formula; symmetry; theory; Kurtz–Perry effective second-harmonic generation coefficient d_KP [pm/V]; maximum second-order NLO coefficient d for co-polarized fundamental and SH waves [pm/V]; Miller coefficient [pm/V]
defect chalcopyrite CdAl2Te4; I-4; r2SCAN meta-GGA; 35.7; 48.8; 0.152
Ga2TeSeS; Cc; r2SCAN meta-GGA; 19.2; 35.9; 0.092
SrV2F12; P-4m2; r2SCAN meta-GGA; 0.35; 0.48; 0.154
Sr2MgSnO5; Cmc21; r2SCAN meta-GGA; 1.45; 2.48; 0.080